Computed values

r²SCAN run on Ag-Au-In compound AgAu₁₂In₆ [P-1] finished: unit cell volume = 379.6 Å³, number of atoms in the cell = 19
r²SCAN run on γ-WO₃ finished: volume of the conventional unit cell (Z = 8) = 428.2 Å³, volume per atom = 13.38 Å³
r²SCAN run on calcium osmium phosphide (CaOs₂P₂) [I4/mmm] finished: cell volume (10 atoms) = 162.2 Å³
r²SCAN+U run on yttrium iron indium oxide (YFeInO₄) [Cm] finished: unit cell volume (28 atoms) = 385.8 Å³
PET-MAD-S 1.6 (machine-learned potential) run on indium gallium aluminum phosphide (InGa₂Al₃P₆) [Cm] finished: unit-cell volume (24 atoms) = 509.1 Å³
PBEsol run on LiCd2AlSe4 [I-4] finished: cell volume = 403.0 Å³, number of formula units Z = 2, volume per atom = 25.19 Å³
PET-MAD-S 1.6 (machine-learned potential) run on SnPbSi2Ge4 [Fmm2] finished: unit cell volume (Z = 4) = 825.1 Å³
PBEsol run on titanium vanadium oxide (Ti₃VO₈) [Immm] finished: unit-cell volume = 243.9 Å³, number of atoms in the cell = 24, volume per atom = 10.16 Å³
SevenNet-0+D3(BJ) (machine-learned potential) run on orthorhombic SiS2 [Ibam] finished: cell volume V (12 atoms) = 284.2 Å³
PET-MAD-S 1.6 (machine-learned potential) run on antiperovskite Y3TlC [Pm-3m] finished: cell volume V (Z = 1) = 117.9 Å³, volume per atom = 23.58 Å³
PET-OMat-S (machine-learned potential) run on L10 ZnPd [P4/mmm] finished: cell volume = 28.91 Å³, number of formula units Z = 1
r²SCAN+rVV10 run on SrPdAlSi2 [I-4m2] finished: cell volume (Z = 2) = 185.0 Å³
HSE06 run on Sr-Ta-Pt compound SrTaPt [P4/nmm] finished: volume of the unit cell = 154.3 Å³, number of atoms in the cell = 6
r²SCAN run on CdPb₄S₄Se [R3m] finished: cell volume (hexagonal axes, Z = 3) = 775.6 Å³, volume per atom = 25.85 Å³
r²SCAN run on Co-Rh-Pt compound Co₄RhPt₃ [P4/mmm] finished: unit-cell volume = 105.8 Å³, number of formula units Z = 1, volume per atom = 13.23 Å³
GFN1-xTB (tight binding) run on BP [R-3m] finished: cell volume (hexagonal axes, Z = 6) = 145.3 Å³